Compound & Symmetry & Functional & Result \\
\hline
ScHfCu & #12 & r²SCAN & scandium site moment 0.24 μB; hafnium site moment 0.12 μB \\
Mn$_6$Ge$_2$B & #189 & r²SCAN & germanium site moment -0.18 μB; boron site moment -0.29 μB \\
Ca$_3$Mn$_2$WO$_9$ & #14 & r2SCAN+U & tungsten site moment 0.05 μB \\
Ag5Cl2F5 & P-1 & r²SCAN & chlorine site moment -0.04 μB \\
CePaMoO$_6$ & #163 & r2SCAN+U & cerium site moment 0.25 μB; protactinium site moment 0.06 μB; molybdenum site moment 1.63 μB \\
K$_4$GdNp$_3$O$_{12}$ & #12 & r2SCAN+U & gadolinium site moment 6.84 μB \\
Ni$_3$Ir$_2$Pt$_2$ & #12 & r²SCAN & iridium site moment 0.46 μB; platinum site moment 0.30 μB \\
MgNiCo3O8 & R-3m & r2SCAN+U & nickel site moment -1.66 μB; cobalt site moment 1.03 μB \\